[SevenNet-0 (machine-learned potential)] ScSbS (P4/nmm, tetragonal) (remark: without LO-TO splitting): highest zone-center phonon = 198 cm-1
[r²SCAN] PtNi2Cd4 (R-3m): density = 9.538 g/cm³, mean distance to the nearest neighbour = 2.572 Å, lattice constant a = 4.262 Å, lattice constant c = 25.30 Å, mean distance from the Cd site to its first shell of neighbours = 2.855 Å
[r²SCAN with HSE06 band edges] Al2SrSb2O7 (R32, rhombohedral), Te_{Sb}: zero phonon line (hole capture at charge 0) = 3.16 eV, relaxation energy (hole capture at charge 0) = 1.21 eV, mean phonon energy (hole capture at charge 0) = 56 meV, lower bound on the Huang Rhys factor (hole capture at charge 0) = 21.5, classical barrier to nonradiative capture (hole capture at charge 0) = 0.79 eV, emission peak if radiative (hole capture at charge 0) = 1.96 eV
[r²SCAN] Sr10Ge6F (I-42m, tetragonal): magnetisation = 0.016 T, spin polarisation at Fermi level = -39 %
[r²SCAN] LiZr2As3O12 (R-3c, rhombohedral): bulk over shear modulus = 1.98, longitudinal sound speed = 5.71 km/s, transverse sound speed = 3.14 km/s, mean sound speed = 3.50 km/s, Debye temperature = 422 K, minimum lattice thermal conductivity = 1.1 W/(m K)
[r²SCAN] In5Ag3Ba2 (P-4m2, tetragonal): width of hyperbolic range = 0.00 eV, mean interband ε2 from 800 to 2500 nm = 33
[HSE06] Zn5HgS4Te2 (R3, rhombohedral): lattice constant a = 7.024 Å, lattice constant c = 20.00 Å, density = 5.310 g/cm³, mean distance to the nearest neighbour = 2.417 Å
[r²SCAN] a-Ta51Ti49 (remark: a learned potential made the glass; some cells are partly ordered): density = 10.8 g/cm³